Calculated properties

When hexagonal indium niobium sulfide (InNbS2) [#187] is calculated with rev-vdW-DF2, the volume of the unit cell (Z = 1) is 83.36 Å³.

When rock-salt lead telluride is calculated with r2SCAN meta-GGA, the unit cell volume (8 atoms) is 277.7 Å³.